DFT results

KHBr2 in P63/mmc by r2SCAN+D3(BJ) => unit-cell volume 282.4 Å³, number of formula units Z 2
Sc2PdPt3Zn3 in Cm by PET-OMat-S (machine-learned potential) => unit-cell volume (18 atoms) 287.3 Å³
PtMo2Nb in Ama2 by PET-MAD-S 1.6 (machine-learned potential) => unit-cell volume (16 atoms) 256.9 Å³, volume per atom 16.06 Å³
Mg2Zn3S4Se in I-4m2 by r²SCAN => unit-cell volume 427.8 Å³, number of formula units Z 2, volume per atom 21.39 Å³
MoZrS3Te in P3m1 by rVV10 => unit-cell volume 132.1 Å³, number of atoms in the cell 6
PbSnSi2O8 in Pm by r²SCAN => unit-cell volume 123.7 Å³, number of formula units Z 1
4H-cadmium(II) iodide in P63mc by PBEsol+D3 => unit-cell volume (Z = 2) 205.6 Å³, volume per atom 34.27 Å³
KIn2ClBr2 in I4/mmm by PBEsol => unit-cell volume 396.7 Å³, number of atoms in the cell 12
chalcopyrite CaGeN2 by vdW-DF-C09 => unit-cell volume 209.2 Å³, number of formula units Z 4
HgHo2 in I4/mmm by rev-vdW-DF2 => unit-cell volume 159.1 Å³, number of atoms in the cell 6, volume per atom 26.52 Å³
Ga4InBAs6 in P3m1 by PET-MAD-S 1.6+D3(BJ) (machine-learned potential) => unit-cell volume (Z = 1) 261.4 Å³, volume per atom 21.78 Å³
Tl3TeO3F3 in R3 by HSE06 => unit-cell volume (hexagonal axes) 607.2 Å³, number of atoms in the cell 30